Simulation summary

MgCdCu4O6 in Pmm2 by r2SCAN → unit cell volume 129.2 Å³, number of atoms in the cell 12, volume per atom 10.77 Å³
In1 S1 Y3 in Pm-3m by MS-PBEl → unit-cell volume (5 atoms) 137.9 Å³
K2PdBi2 in Cmcm by r2SCAN → cell volume V (20 atoms) 687.4 Å³
Mg2 O6 Sc1 V1 in R3 by WC → unit cell volume (hexagonal axes, Z = 3) 314.0 Å³
Cd1 Lu7 O24 W4 in P1 by r2SCAN+U → cell volume V 431.6 Å³, number of formula units Z 1
Li2 Na1 Rh3 S6 in R-3 by SevenNet-l3i5 (machine-learned potential) → cell volume (hexagonal axes, 36 atoms) 606.1 Å³
Co3PdNi2 in P3m1 by MACE-MPA-0 (machine-learned potential) → conventional cell volume 70.95 Å³, number of atoms in the cell 6
Ca1 Sn2 Te3 in P-3m1 by r2SCAN → unit cell volume (6 atoms) 197.0 Å³
Co1 O2 Pd1 in C2/m by r2SCAN+U → unit-cell volume (8 atoms) 86.88 Å³, volume per atom 10.86 Å³
MgBe4S5 in I-4 by r2SCAN+rVV10 → volume of the conventional unit cell 315.2 Å³, number of atoms in the cell 20
Hf1 Se6 Sn1 Sr2 in P4mm by r2SCAN → unit-cell volume (Z = 1) 293.6 Å³
YHg2 in P6/mmm by r2SCAN → conventional cell volume 71.52 Å³, number of formula units Z 1
In1 Lu1 Pb1 S4 in Pnma by HSE06 → unit cell volume (Z = 4) 645.1 Å³
I3 P1 in R-3 by r2SCAN+rVV10 → unit cell volume (hexagonal axes, Z = 6) 925.9 Å³
CsTlSe in C2/m by PET-OMat-S (machine-learned potential) → volume of the conventional unit cell 525.2 Å³, number of formula units Z 4
Ca1 O6 Sr2 W1 in P2_1/c by PBEsol → volume of the unit cell (20 atoms) 275.0 Å³
Ge1 S1 Se2 Th4 in P2/m by r2SCAN+rVV10 → cell volume 207.2 Å³, number of atoms in the cell 8
Hg1 S2 Zn1 in Cm by Stillinger-Weber (force field) → unit cell volume 357.3 Å³, number of formula units Z 4
Nb1 O10 P2 Ta1 in P4mm by MACE-MPA-0 (machine-learned potential) → cell volume 175.1 Å³, number of atoms in the cell 14
Ca1 In2 Si2 in P4mm by PBEsol → unit-cell volume (Z = 1) 135.7 Å³
Ca1 O6 Sc2 Zr1 in P2_1/c by MACE-MPA-0 (machine-learned potential) → unit-cell volume (Z = 2) 262.7 Å³
Ag2 Au1 C6 Na3 in C2/m by r2SCAN+rVV10 → unit-cell volume 425.9 Å³, number of atoms in the cell 24
Cu6 S4 Se4 Sn1 W1 in Imm2 by vdW-DF2 → unit cell volume 763.3 Å³, number of atoms in the cell 32
Mo3 Re1 S8 in P-6m2 by PBE+D3(BJ) → volume of the unit cell (12 atoms) 205.6 Å³, volume per atom 17.14 Å³